trigonal Al2MgSi2 (P-3m1)
functional: r²SCAN, quasi-harmonic to first order
mean linear thermal expansion coefficient at 300 K from r2SCAN: 13.7 ppm/°C
mean linear CTE (300–1000 K, r2SCAN): 14.7 ppm/°C
average Grüneisen parameter at 300 K (r2SCAN): 1.42
α_V B_T (300 K, r²SCAN): 2.71 MPa/K